Calculated properties

- MgRuPdIn (F-43m): hybrid DFT (HSE06) E_form -0.45 eV per atom